Calculated properties

Q: What does DFT-PBEsol give for IrGaS (Pmn21)?
A: The unit cell volume (6 atoms) is 95.53 Å³.

Q: What does DFT-PBEsol give for TiNiSi2 (Pmmn)?
A: The unit cell volume (8 atoms) is 104.0 Å³ and the volume per atom is 13.01 Å³.

Q: What does DFT-r2SCAN give for ordered W0.1875Mo0.8125 (Amm2)?
A: The unit cell volume (32 atoms) is 501.8 Å³ and the volume per atom is 15.68 Å³.

Task: estimate the DFT-HSE06 result for magnesium indium selenide (I-4).
Answer: unit cell volume 406.3 Å³, number of atoms in the cell 14 and volume per atom 29.02 Å³

Task: estimate the r2SCAN+rVV10 result for PtGaTaTe5 (C2/m).
Answer: unit cell volume 2645 Å³ and number of atoms in the cell 96

Task: estimate the r2SCAN+U result for U6O11 (Cm).
Answer: unit cell volume (34 atoms) 504.6 Å³

Q: What does r2SCAN+rVV10 give for BaAg2P4 (Fddd)?
A: The unit cell volume is 1260 Å³ and the number of atoms in the cell is 56.

Q: What does DFT-r2SCAN give for Ga4AsP3 (P-43m)?
A: The unit cell volume is 166.8 Å³ and the number of formula units Z is 1.

Task: estimate the r2SCAN+D3(BJ) result for GaSeF (C2/m).
Answer: unit cell volume (12 atoms) 231.3 Å³

Q: What does DFT-r2SCAN give for niobium arsenide (P-6m2)?
A: The unit cell volume is 35.20 Å³, the number of formula units Z is 1 and the volume per atom is 17.60 Å³.

Q: What does r2SCAN+rVV10 give for K2Ce2PuSe6 (C2/m)?
A: The unit cell volume (22 atoms) is 720.1 Å³.

Q: What does LAK give for HoVO4 (I41/amd)?
A: The unit cell volume (24 atoms) is 320.9 Å³ and the volume per atom is 13.37 Å³.

Task: estimate the DFT-r2SCAN result for Sc3NiSi2 (Pnma).
Answer: unit cell volume 433.4 Å³ and number of atoms in the cell 24

Q: What does SCAN+rVV10 give for RuO2 (P42/mnm)?
A: The unit cell volume is 61.98 Å³, the number of atoms in the cell is 6 and the volume per atom is 10.33 Å³.

Q: What does DFT-r2SCAN give for bismuth arsenate (P4/nbm)?
A: The unit cell volume is 151.3 Å³, the number of atoms in the cell is 12 and the volume per atom is 12.61 Å³.

Task: estimate the SevenNet-l3i5 (machine-learned potential) result for Sr3Sc2O6 (I4/mmm).
Answer: unit cell volume (Z = 2) 339.8 Å³